Simulation summary

With r²SCAN, we obtain for Nb$_{2}$MoRu in P4/mmm a shear modulus G of 100 GPa, a Young modulus of 264 GPa, a lateral contraction ratio ν of 0.32, a ρ of 9.79 g/cm^3, a modulus of hydrostatic compression of 239 GPa and a universal elastic anisotropy index of 0.47.